With HSE06+D3(BJ), we obtain for a neutral In vacancy (site 2 of 4) in In4Ga4SSe7 (space group Cm) (48-atom cell, from the pure elements) (remark: doubtful: it includes the strain energy of another functional's geometry) a formation enthalpy of 2.87 eV.
Calculations on P63/mmc AuSn(10-11) on F-43m BN(110) with r2SCAN+rVV10 (remark: this method failed a lab check: work of separation) yield a work of separation (WoS) of 0.51 J m-2.
Calculations on CCl3F3Ge (space group C2/m, #12) (uniaxial [100] strain of +1%) with rVV10 yield a computed min. direct gap of 4.107 eV.
With DFT (r2SCAN), we obtain for SrPd3Si (space group P4/nmm) (remark: metallic, and in good metals electrons carry most of the heat) a ratio of bulk modulus to shear modulus of 2.54, a P-wave velocity V_P of 4.61 km/s, a sound velocity v_T (shear mode) of 2.34 km/s, a v_m of 2.62 km/s, a characteristic Debye temperature Θ of 293 K and a κ_L,min of 0.73 W/(m·K).
With r2SCAN+rVV10, we obtain for CrP2N5 (space group C2/m, #12) a formation energy from the elements of -0.38 eV/atom.
With DFT (r2SCAN), we obtain for Pt3OsY2Si4 (space group P-4m2, #115) (biaxial ε_∥ = +2.4%, (001) plane) a lattice constant a of 4.226 angstrom, a unit-cell edge length c of 9.705 angstrom, a crystallographic density D_x of 10.21 g/cm3, a mean nearest-neighbor separation of 2.571 angstrom, a shortest bond length from Si to its first coordination sphere of 2.398 angstrom and a distance from silicon to the furthest atom in its first coordination sphere of 2.459 angstrom.
With DFT (r2SCAN), we obtain for Pt4IrSc5 (space group P4/mmm, #123) a computed E_g (with SOC) of 0.00 eV.
With DFT (r2SCAN), we obtain for Ta4HfB6 (space group Cmmm, #65) an average atomic basin volume of hafnium from Bader analysis of 10.9 Å3, an average atomic basin volume of tantalum from Bader analysis of 13.0 Å3 and an average atomic basin volume of boron from Bader analysis of 9.4 Å3.
With DD-RSH-CAM with spin-orbit coupling, we obtain for beta-NaFeO2-type ZnGeN2 (r2SCAN-optimized structure) a computed band gap E_g of 3.75 eV. When it is measured, the band gap is 3.2 eV.
Calculations on ZrFeCo (space group Imma) with DFT (r2SCAN) yield a L* value of 81, a redness (a*) of -2, a b* coordinate in CIELAB colour space of 3 and a CIE 1976 a,b chroma of 3.
Calculations on Pd20Te7 (space group R-3) with SG4 (remark: doubtful: it includes the strain energy of another functional's geometry) yield a formation energy from the elements of -0.33 eV/atom.
With r2SCAN + SOC, we obtain for electron carriers in LaAs2 (space group P21/c, #14) (remark: The undoped crystal's own electrons and holes change the coefficient by 10 μV/K or more up to 10¹⁸ per cm³ at 300 K, up to 10¹⁹ at 600 K and up to 10²⁰ at 900 K, and the second set's often at heavier doping and lower temperature too. Those values hang on the gap, and on giving electrons and holes the same relaxation time. r2SCAN usually makes a gap too narrow. HSE06 gives these bands a gap of 0.37 eV) a Seebeck coefficient α for a doping density of 1e+18/cm³ at 900 K of -42 μV/K, a Seebeck coefficient α for a doping density of 1e+19/cm³ at 900 K of -97 μV/K, a Seebeck coefficient α for a doping density of 1e+20/cm³ at 900 K of -211 μV/K and a Seebeck coefficient α for a doping density of 1e+21/cm³ at 900 K of -91 μV/K.